First-principles data

r2SCAN meta-GGA run on Ta5Al (space group #12), pressurized to 3 GPa finished: maximum first-shell Al–neighbour separation r_max = 3.466 Å, volume change = -1.551 %